Computed values

At the r²SCAN+U+rVV10 level, Cl6MoRb (C2/c) shows an E_hull of 2 meV atom⁻¹ and a crystal density of 3.15 g/cm³.

At the r²SCAN+rVV10 level, Cl7HS (P-1) shows an E_hull of 16 meV atom⁻¹, an energy of cohesion of 1.99 eV per atom and a crystal density of 1.97 g/cm³.

At the r²SCAN+rVV10 level, SrYb2SbBr3 (P4/mmm) shows an E_hull of 81 meV atom⁻¹, an energy of cohesion of 3.82 eV per atom, a crystal density of 5.71 g/cm³ and a DFT+SOC formation energy of -1.831 eV per atom.

According to r²SCAN+U+rVV10, Br6Mg2V (P-31m) has an E_hull of 0.0 meV atom⁻¹ and a crystal density of 4.08 g/cm³.